Within r2SCAN+rVV10 with HSE06 band edges, the body-centered cubic Ta(110)/cubic CdF2(110) interface, coincidence cell 2 (remark: this method failed a lab check: a barrier's change between two metals on one substrate) is found to have an electron barrier height of -0.00696 eV and a hole barrier height of 5.23 eV. Within r2SCAN+rVV10, fcc Co(110) on top of trigonal GeO2(10-11) (remark: this method failed a lab check: work of separation) is found to have a work of interfacial separation of 1.95 J m-2. Within DFT-r2SCAN, the gallium tantalum oxide Ga2TaO5 in P1, no. 1 is found to have a ρ of 7.08 g/cm^3 and an E_hull (compound itself excluded from the hull) of 26 meV/atom. Within DFT-PBEsol, intermetallic Co2NiAl3 in C2/m, no. 12 (-4.5% (001) biaxial strain, out-of-plane dimension fixed) is found to have a min. optical phonon freq. at Γ (imag. as negative) of 198.4 1/cm. Within DFT-PBEsol, W2SO5 in P4mm, no. 99 (under biaxial strain of +0.5% in the (110) plane) (remark: doubtful: it relaxed to a cell whose proportions differ from the given one's by over 8%) is found to have an E_strain of 0.561 meV/atom and a mean in-plane stress σ∥ (positive = tensile) of 0.997 GPa. Within r2SCAN+rVV10, C2/m NbTe2(20-1) on Fd-3m LiZn(111) is found to have a work of interfacial separation of 1.02 J m-2, a shortest interfacial contact distance of 2.63 Å and a junction contact potential of 2.04 eV. Ca2YbRuO6 in P21/c (at 300 K) was studied in DFT-r2SCAN, where its frequency at which the normalised accumulated lattice thermal conductivity reaches 50% equals 56 1/cm and its frequency at which the normalised accumulated lattice thermal conductivity reaches 90% equals 170 1/cm. Within DFT-r2SCAN, the cesium tin sulfide Cs2Sn2S3 in I213, no. 199 is found to have an average volume per atom of 41.0 Å^3/atom. intermetallic Sc2NiAl8 in P4/mmm, no. 123 was studied in DFT-r2SCAN, where its small-sphere absorption in water over the 400–700 nm range equals 11 μm²/μm³ and its small-sphere absorption in water over the 700–1350 nm range equals 5.2 μm²/μm³. A Mg dopant on an Al site (Mg(Al)) in lanthanum scandium aluminum oxide La2ScAlO6 in P21/c, no. 14 was studied in r2SCAN with HSE06 band edges, where its (+/0) charge transition level above the VBM equals 0.41 eV, its (+/0) charge transition level below the CBM equals 5.50 eV, its (0/−) charge transition level above the VBM equals 0.49 eV and its (0/−) charge transition level below the CBM equals 5.42 eV. Within r2SCAN+rVV10, body-centered cubic Na(110) on top of MgCu2-type NdPt2(111), coincidence cell 3 is found to have a work of interfacial separation of 1.43 J m-2, a shortest interfacial contact distance of 2.76 Å and a junction contact potential of -1.14 eV. Within DFT-HSE06, MgB12C2 in Pm, no. 6 is found to have a calculated minimum vertical gap between the valence and conduction bands of 2.40 eV.